Computed values

crystal & space group & method & vibrational entropy at 50 K [J/(mol K)] & vibrational entropy at 100 K [J/(mol K)] & vibrational entropy at 200 K [J/(mol K)] & vibrational entropy at 298 K [J/(mol K)] & vibrational entropy at 600 K [J/(mol K)] & vibrational entropy at 1000 K [J/(mol K)] \\
\hline
PrRbSe$_2$ & R-3m & r2SCAN+rVV10 & 27.2 & 72.8 & 134.4 & 172.8 & 241.6 & 292.4 \\